Simulation summary

* ordered Mg<sub>0.5</sub>Hg<sub>0.5</sub>SnAs<sub>1.5</sub>P<sub>0.5</sub> (space group No. 1): r2SCAN cell volume (8 atoms) 218.3 Å³
* sodium scandium magnesium boride (NaSc₂Mg₂B₆) (space group P6̄m2): r2SCAN cell volume (11 atoms) 139.2 Å³, volume per atom 12.65 Å³
* RbTlAl<sub>2</sub>Cl<sub>8</sub> (space group No. 148): r2SCAN+rVV10 cell volume (hexagonal axes) 1040 Å³, number of atoms in the cell 36, volume per atom 28.88 Å³
* RbPb<sub>2</sub>Br<sub>5</sub> (space group No. 140): LAK cell volume (Z = 4) 1092 Å³
* LiCrS<sub>2</sub> (space group No. 164): PBEsol (remark: not the ground state) cell volume (4 atoms) 60.86 Å³
* La<sub>2</sub>GaAl<sub>5</sub> (space group No. 38): HSE12s cell volume 355.5 Å³, number of formula units Z 2, volume per atom 22.22 Å³
* HfOS (space group C2/m): r2SCAN+rVV10 cell volume 360.7 Å³, number of atoms in the cell 24
* TaIrAgAl (space group No. 216): MACE-MPA-0 (machine-learned potential) cell volume 258.5 Å³, number of atoms in the cell 16, volume per atom 16.16 Å³
* zinc telluride (space group No. 59): bond-order (force field) (remark: doubtful: it relaxed to a cell whose proportions differ from the given one's by over 8%) cell volume 369.0 Å³, number of formula units Z 6
* LuAlGeO<sub>5</sub> (space group No. 55): r2SCAN cell volume 330.6 Å³, number of atoms in the cell 32, volume per atom 10.33 Å³
* rhombohedral copper scandium oxide: MS2 cell volume (hexagonal axes, 12 atoms) 154.4 Å³, volume per atom 12.87 Å³
* rubidium niobate (space group No. 99): HSE06 cell volume (5 atoms) 82.70 Å³
* ZnAl (space group P4/nmm): r2SCAN cell volume 60.68 Å³, number of atoms in the cell 4
* LaGaOSeS (space group No. 11): BEEF-vdW cell volume (Z = 4) 401.5 Å³
* In4Sb3As (space group P3m1): PBEsol cell volume 264.0 Å³, number of formula units Z 1
* CoMnF<sub>4</sub> (space group No. 109): r2SCAN+U+rVV10 cell volume 295.4 Å³, number of formula units Z 4
* AlBC (space group No. 187): PBEsol cell volume (Z = 1) 28.18 Å³
* ordered FeSi<sub>0.5</sub>Ge<sub>0.5</sub> (space group No. 123): PET-OMat-S (machine-learned potential) cell volume 44.95 Å³, number of atoms in the cell 4, volume per atom 11.24 Å³
* BaCa<sub>2</sub>Cu<sub>2</sub>Al<sub>2</sub> (space group No. 166): r2SCAN cell volume (hexagonal axes, 21 atoms) 581.8 Å³, volume per atom 27.70 Å³
* La2Zr2O7 (space group Fd-3m): r2SCAN cell volume 1264 Å³, number of formula units Z 8
* ordered PbZnSe<sub>0.5</sub>Te<sub>1.5</sub> (space group No. 25): PET-MAD-S 1.6 (machine-learned potential) cell volume 225.1 Å³, number of atoms in the cell 8
* RhAsSe (space group No. 61): r2SCAN+rVV10 cell volume 427.7 Å³, number of formula units Z 8, volume per atom 17.82 Å³
* Mg3Ir (space group Pnma): r2SCAN cell volume (Z = 4) 302.2 Å³
* Ti<sub>2</sub>Mg (space group No. 139): r2SCAN cell volume 112.9 Å³, number of atoms in the cell 6
* BaZnO2 (space group Pna21): r2SCAN+D3(BJ) cell volume 269.5 Å³, number of atoms in the cell 16
* Co<sub>9</sub>Ge<sub>4</sub>B<sub>2</sub> (space group No. 121): r2SCAN cell volume 320.7 Å³, number of formula units Z 2
* Rb<sub>4</sub>RuO<sub>5</sub> (space group No. 5): r2SCAN cell volume 407.6 Å³, number of formula units Z 2, volume per atom 20.38 Å³
* ordered Hf<sub>0.5</sub>Ti<sub>1.5</sub>SnC<sub>3</sub> (space group No. 156): r2SCAN cell volume (12 atoms) 174.8 Å³
* ZrS (space group P4/nmm): PET-OMat-S (machine-learned potential) cell volume (4 atoms) 72.34 Å³, volume per atom 18.09 Å³
* Hg<sub>3</sub>S<sub>2</sub>F<sub>2</sub> (space group No. 199): r2SCAN+rVV10 cell volume (28 atoms) 529.5 Å³, volume per atom 18.91 Å³
* Au<sub>4</sub>In<sub>2</sub>SnSb (space group No. 139): PBEsol cell volume (Z = 2) 359.0 Å³
* AlB2-type TaB2 (space group P6/mmm): r2SCAN cell volume (3 atoms) 27.43 Å³, volume per atom 9.143 Å³